Calculated properties

* Cs2RbMg2Br7 (space group I4/mmm): r2SCAN+rVV10 electron occupation of the 5p subshell per cesium atom 6.0, occupied Cs 5p band centre relative to the VBM -6.65 eV, electron occupation of the 4p subshell per rubidium atom 6.0, occupied Rb 4p band centre relative to the VBM -9.17 eV, electron occupation of the 4p subshell per bromine atom 5.8, occupied Br 4p band centre relative to the VBM -1.29 eV
* Hf2V3Ir (space group R-3m): r2SCAN imaginary dielectric function ε2 (interband only) at 3 eV 16, imaginary dielectric function ε2 (interband only) at 5 eV 8.6
* NiPd2 (space group #71): r2SCAN ρ 10.99 g cm⁻³
* Ga4AlP2As3 (space group #44), substitutional Ge on the As site (site 2 of 3), 1 out of 15: HSE06 (remark: doubtful: it includes the strain energy of another functional's geometry) substitutional energy 2.19 eV
* K2MgU2Se6 (space group #12): r2SCAN+rVV10 average Bader charge of K 0.81 e, average Bader charge of Mg 1.69 e, average Bader charge of U 1.97 e, average Bader charge of Se -1.21 e
* Y2Pt4AuSi3 (space group P-4m2): r2SCAN ρλ figure of merit along the worst transport axis 19.9 ×10⁻¹⁶ Ω m²
* BaZnSi (space group P63/mmc), holes: r2SCAN + SOC (remark: The undoped crystal's own electrons and holes change the coefficient by 10 μV/K or more up to 10²¹ per cm³ at 300 K, up to 10²¹ at 600 K and up to 10²¹ at 900 K, and the second set's often at heavier doping and lower temperature too. Those values, of which some even have their sign reversed, hang on the overlap, and on giving electrons and holes the same relaxation time. r2SCAN can close a real gap. HSE06 gives these bands no gap) thermopower at 600 K for a doping level of 1e+18 cm⁻³ -2 μV K⁻¹, thermopower at 600 K for a doping level of 1e+19 cm⁻³ -1 μV K⁻¹, thermopower at 600 K for a doping level of 1e+20 cm⁻³ -1 μV K⁻¹, thermopower at 600 K for a doping level of 1e+21 cm⁻³ 11 μV K⁻¹
* NiTa2Cl12 (space group #2), -3.6% strain along the [100] axis, no transverse cell relaxation: HSE06 largest local spin magnetic moment μ_spin 1.692 μB